Na2La2Th5 (P-3m1) was studied in r2SCAN+rVV10, where its relative area of the {0001} form in the equilibrium morphology equals 61 %.